| Compound | Space group | Theory | Result |
|---|---|---|---|
| Co2NCl | P3m1 | AM05 | unit cell volume 48.97 Å³; number of formula units Z 1 |
| CsCl-type RuSi | Pm-3m | DFT (LDA) | unit cell volume 24.29 Å³; number of atoms in the cell 2 |
| cuspidine-type Nd₄Al₂O₉ | - | r2SCAN+rVV10 | unit cell volume 897.6 Å³; number of formula units Z 4; volume per atom 14.96 Å³ |
| TaMo₂ | Fd-3m, #227 | hybrid DFT (HSE06) | unit cell volume 402.5 Å³; number of formula units Z 8 |
| Ba₂CuO₂Te | P4/mmm, #123 | DFT-PBE | unit cell volume 137.5 Å³; number of atoms in the cell 6 |
| YInTe₃ | R3m, #160 | DFT (r2SCAN) | unit cell volume (hexagonal axes, Z = 3) 546.8 Å³ |
| LiNi₃ | Imm2, #44 | DFT (r2SCAN) | unit cell volume 84.32 Å³; number of formula units Z 2 |
| LiAlTi₂O₆ | Pmm2, #25 | DFT-PBE | unit cell volume 133.0 Å³; number of atoms in the cell 10 |
| GeC | Immm | r2SCAN+rVV10 | unit cell volume 257.4 Å³; number of formula units Z 8 |
| RuNiSi₄ | P4/mmm, #123 | DFT-PBEsol | unit cell volume (Z = 1) 83.20 Å³ |
| BaZrO₂Se | P4/mmm, #123 | DFT-PBE | unit cell volume 101.3 Å³; number of atoms in the cell 5 |
| ZrSnPt₂S₈ | C2/m, #12 | PET-OMat-S (machine-learned potential) | unit cell volume 535.0 Å³; number of atoms in the cell 24 |